DFT results

CuF<sub>8</sub>Li<sub>6</sub> (space group I4/mmm) / r2SCAN+U / unit cell volume (30 atoms) 270.0 Å³
As<sub>2</sub>Cs<sub>3</sub>Cu<sub>3</sub> (space group R-3m) / LDA / unit cell volume (hexagonal axes) 664.7 Å³ / number of formula units Z 3
CaPtSe<sub>6</sub> (space group P-1) / r2SCAN / unit cell volume (8 atoms) 239.4 Å³ / volume per atom 29.93 Å³
HfWTi2Si4 (space group Pm) / r2SCAN / unit cell volume 120.3 Å³ / number of formula units Z 1 / volume per atom 15.04 Å³
LaZn<sub>2</sub> (space group Fd-3m) / PET-OMAD-S (machine-learned potential) / unit cell volume 476.6 Å³ / number of atoms in the cell 24
vacancy-ordered double perovskite cesium tin(IV) iodide / PBEsol / unit cell volume (36 atoms) 1543 Å³ / volume per atom 42.87 Å³
Ta4ZnB (space group P4/mcc) / r2SCAN / unit cell volume 180.5 Å³ / number of atoms in the cell 12
Na5InS4 (space group P21/m) / MACE-MPA-0 (machine-learned potential) / unit cell volume (20 atoms) 483.6 Å³